Calculated properties

| crystal | space group | method | result |
|---|---|---|---|
| TiCu7Al5 | Imm2 | r2SCAN meta-GGA | Bader volume averaged over Ti sites 12.2 Å^3; Bader volume averaged over Cu sites 15.5 Å^3; Bader volume averaged over Al sites 10.4 Å^3 |
| Rb2NaTlF6 | C2/m | r2SCAN meta-GGA | mean atomic volume 17.0 Å3/atom |